DFT results

According to rev-vdW-DF2, rhombohedral ordered In₀.₅Ga₀.₅S in R3m, rhombohedral has a volume of the unit cell (hexagonal axes) of 290.1 Å³ and a number of atoms in the cell of 12.
According to r²SCAN, tetragonal InO₄V in I4₁/a, tetragonal has a volume of the unit cell (Z = 4) of 262.8 Å³.